compound, symmetry, functional, remark, result
BiNi2ScO6, R3, r2SCAN+U and HSE06, -, total (electronic + ionic) dielectric constant 13
ordered AuAlSe1.5S0.5, "C2, monoclinic", r²SCAN, -, energy above the convex hull 95 meV per atom; cohesive energy 3.70 eV/atom; volumetric mass density 6.30 g cm⁻³; energy of formation including the spin-orbit interaction -0.617 eV/atom
GdY17Ga6O36, Cm, r²SCAN, -, volumetric mass density 5.55 g cm⁻³; ΔE vs. competing phases 2 meV per atom; cohesive energy 6.67 eV/atom
TmIn3 (100) [Pm-3m] on GdNbO4 (110) [C2/c], -, r2SCAN+rVV10, this method failed a lab check: work of separation, work of separation (WoS) 1.32 J/m2